formula; symmetry; system; method; result
tetragonal LiScH; #129; -; DFT-r2SCAN; volume per atom 15.7 Å³ per atom
trigonal Si7C; #156; +0.8% uniaxial strain along [11-20]; rev-vdW-DF2; total density of states (TDOS) at E_F 0.062 states/eV per atom